Calculated properties

ScTi2Ni3 (P4/mmm)
functional: r²SCAN
calculated band gap: 0.00 eV

MgCoF5 (P21/c)
functional: r²SCAN+U
largest spin moment within a sphere: 3.11 μB
best other order less best altermagnet: -1.1 meV per magnetic atom

BiCoSe (No. 198), I_Se
functional: r²SCAN with HSE06 band edges
transition level above valence band (+1/0): 0.79 eV
transition level below conduction band (+1/0): 0.03 eV

Ag3CrF7 (Cm), (100) surface, ending in half a plane of F over 2 F and F
functional: r²SCAN
work function: 7.16 eV

Sr4V2O9 (No. 165)
functional: r²SCAN
distance to the next valence band: 0.00 eV

Y3Mg2Ir2PtZn (No. 38), 193Ir nuclear gamma resonance (NGR) spectrum
functional: r²SCAN
isomer shift against Ir metal (Ir): 2.14 mm/s

SrMgSn(PO4)2 (No. 2)
functional: r²SCAN
bulk over shear modulus: 1.53
longitudinal sound speed: 4.24 km/s
transverse sound speed: 2.51 km/s
mean sound speed: 2.78 km/s
Debye temperature: 338 K
minimum lattice thermal conductivity: 0.86 W/(m K)

cubic Au(111)/orthorhombic GeAsSe(001)
functional: r²SCAN+rVV10 with HSE06 band edges
remark: this method failed a lab check: a barrier's change between two metals on one substrate
electron barrier: 0.659 eV
hole barrier: 1.62 eV

chalcopyrite ZnSnP2, P_Sn
functional: r²SCAN with HSE06 band edges
zero phonon line (hole capture at charge 0): 1.26 eV
relaxation energy (hole capture at charge 0): 0.22 eV
mean phonon energy (hole capture at charge 0): 32 meV
lower bound on the Huang Rhys factor (hole capture at charge 0): 7.0
classical barrier to nonradiative capture (hole capture at charge 0): 1.21 eV
emission peak if radiative (hole capture at charge 0): 1.04 eV

PbN3Br (No. 62), (010) surface plane, 6.3 Å thick film
functional: r²SCAN
surface electron affinity: 3.53 eV

Mo2CoAl3 (R-3m)
functional: r²SCAN
density: 6.726 g/cm³
mean distance to the nearest neighbour: 2.474 Å
lattice constant a: 5.012 Å
lattice constant c: 11.30 Å
mean distance from the Mo site to its 16 nearest neighbours: 2.894 Å

KNa2Sb (Fm-3m)
functional: r²SCAN+rVV10
electron density of states mass: 0.14 m_e
effective density of conduction states at 300 K: 1.3e+18 per cm³
distance to the next conduction band: 1.56 eV
hole mass: 0.90 m_e
hole density of states mass: 1.7 m_e
effective density of valence states at 300 K: 5.6e+19 per cm³